First-principles data

Crystal, Symmetry, Functional, Remark, Result
Fe2Rh3In, P-3m1, PBEsol, another spin order may be lower, total magnetic moment 8.41 μB/formula unit
MoTeSe, "Cm, monoclinic", r2SCAN+rVV10, -, magnetic moment 0.00 μB per formula unit
FePtNi6, P-6m2, PBEsol, -, total magnetic moment 6.89 μB per formula unit
IrBi2, Pa-3, r2SCAN, -, magnetic moment per formula unit 0.00 μB
Ni8Cd, "I4/mmm, tetragonal", HSE06, another spin order may be lower, magnetic moment per formula unit 5.79 μB
Ag2MnCl6, "P2_1/c, monoclinic", r2SCAN+U, -, net moment 3.01 μB/formula unit
sursassite (Mn2Al3Si3O11(OH)3), -, r2SCAN+U, in its own antiferromagnetic order, total spin moment 0.00 μB/formula unit
RbLiZn2O3, "P4_2/mnm, tetragonal", r2SCAN, -, total magnetic moment 0.00 μB/formula unit
NaLiSb4, "C2/m, monoclinic", HSE06, -, total magnetic moment per formula unit 0.00 Bohr magnetons
Ti3Hg4C2, "R-3m, rhombohedral", r2SCAN, -, M_tot 0.00 μB per formula unit
SrScO(BO3), Pnma, r2SCAN, -, net moment 0.00 μB/formula unit
Ni3Ag, "I4/mmm, tetragonal", PBEsol, another spin order may be lower, magnetic moment per formula unit 1.51 μB
SrMoF6, C2/m, HSE06, other calculations of this phase find no net moment, magnetic moment 2.0 μB/formula unit
Mo2As, "P4/nmm, tetragonal", r2SCAN, -, total magnetic moment per formula unit 0.00 μB
Sr4PdTl3, "P4/mmm, tetragonal", r2SCAN, -, net magnetic moment 0.00 μB/formula unit
LiCo2O4, "P2/m, monoclinic", r2SCAN+U, -, net magnetic moment 0.00 μB/formula unit